Calculations on PbSiGe2 [P-4m2] with PET-OMat-S (machine-learned potential) yield a cell volume (4 atoms) of 108.6 Å³ and a volume per atom of 27.16 Å³. With DFT (PBEsol), we obtain for GeSi5 [Pm] a conventional cell volume of 245.3 Å³ and a number of formula units Z of 2. With PET-OMat-S+D3(BJ) (machine-learned potential), we obtain for Cu2GaAlSe4 [I-4] a unit cell volume of 344.1 Å³, a number of formula units Z of 2 and a volume per atom of 21.51 Å³. With r2SCAN meta-GGA, we obtain for FeTe3I2 [Cmcm] a unit-cell volume (Z = 4) of 994.6 Å³ and a volume per atom of 41.44 Å³.